Computed values

Formula	Space group	System	Functional	Remark	E_surf [J m⁻²]	expt.
Al3TaN4	P63mc	(10-11) surface	r²SCAN	may be polar	2.2	-
TiCoNiCu	P4mm	(110) surface, 6.3 Å film	PET-OMat-S (machine-learned potential)	-	1.9	-
LiRhTiO4	Imma	(001) surface	r²SCAN	may be polar	1.3	-
Mn3Ga	Pm-3m	(100) surface	r²SCAN	-	1.6	-
ZrMoP	P-62m	(10-10) surface, ending in Zr over P	r²SCAN	-	2.3	-
perovskite LaInO3	-	(1 2 0)-oriented surface	r²SCAN	-	1.3	-
PdSnS	Pca21, orthorhombic	(0 1 0)-oriented surface, 12.2 Å thick layer	GGA-PBEsol	-	1.1	-
CaSb3S3Br5	Pm, monoclinic	(1 0 -2)-oriented surface	r2SCAN+rVV10	-	0.2	-
BaSn2As2	R-3m, rhombohedral	(0001)-oriented surface	r2SCAN+rVV10	-	0.3	-
Sc2Mo3Ge4	Pnma	(001) surface, ending in 2 Sc over Mo2Ge	r²SCAN	-	1.9	-
NaGe2N3	Cmc21, orthorhombic	(1 1 0)-oriented surface	r²SCAN	-	1.3	-
CePtAl	Imm2, orthorhombic	(1 2 1)-oriented surface	r²SCAN	-	1.1	-
Mn3Fe3Co	R3m, rhombohedral	(11-20)-oriented surface, 3.6 Å thick layer	GGA-PBEsol	not the ground state; doubtful	3.1	-
CoNi2Al2	I4/mmm, tetragonal	(0 0 1)-oriented surface, 21.5 Å thick layer	LDA	doubtful: it includes the strain energy of another functional's geometry	2.7	-
α-VO(TeO3)	P21/c, monoclinic	(0 0 1)-oriented surface, O-terminated, with OTe beneath	r2SCAN+U	-	0.5	-
Hf3Re2N	P4132, cubic	(2 1 0)-oriented surface	r²SCAN	-	2.5	-
YRhGe2	Immm, orthorhombic	(1 0 3)-oriented surface, YGe2-terminated, with 2 Ge beneath	r²SCAN	-	1.2	-
ZnF2	Pbcn	(120) surface	r²SCAN	-	0.7	-
perovskite CaHfO3	-	(1 0 0)-oriented surface	r²SCAN	-	1.5	-
Ta7Cr6	R-3m, rhombohedral	(10-11)-oriented surface, 12.6 Å thick layer	N12	doubtful: it includes the strain energy of another functional's geometry	3.3	-
TaWB	Cmcm, orthorhombic	(0 1 0)-oriented surface, B-terminated, with Ta beneath	r²SCAN	-	3.5	-
half-Heusler TiNiSn	F-43m, cubic	(1 0 0)-oriented surface, terminated by half a plane of Ni, with TiSn beneath	r²SCAN	-	2.0	-
MgZn3Se4	P-43m, cubic	(1 1 0)-oriented surface	r2SCAN+rVV10	-	0.6	-
α-cristobalite SiO2	P41212, tetragonal	(0 0 1)-oriented surface	r²SCAN	-	2.2	SiO2 (amorphous, fused silica): mean surface energy = 0.3 J/m² (approximate, solid-vapour)
Gd2PtAl6Si4	R-3m, rhombohedral	(10-14)-oriented surface	r²SCAN	-	1.2	-
Hf5Ge3C	P63/mcm, hexagonal	(0001)-oriented surface	r²SCAN	-	2.1	-
La8PdSn2	C2/m, monoclinic	(0 0 1)-oriented surface, 12.9 Å thick layer	r²SCAN	-	0.9	-
Mg5Zn14ScO(OH)20F19	P1, triclinic	(1 1 0)-oriented surface	r²SCAN	-	0.7	-
RhAg8	I4/mmm, tetragonal	(0 0 1)-oriented surface, 8.1 Å thick layer	N12	doubtful: it includes the strain energy of another functional's geometry	1.1	-
SrSnS2F	P4/nmm, tetragonal	(1 0 0)-oriented surface, 3.9 Å thick layer	SCAN+rVV10	doubtful: it includes the strain energy of another functional's geometry	0.6	-
MgZrPdAg	F-43m	(110) surface, 18.6 Å film	TM	doubtful: it includes the strain energy of another functional's geometry	1.6	-
CO	Pnma, orthorhombic	(2 1 0)-oriented surface	r2SCAN+rVV10	-	0.0	-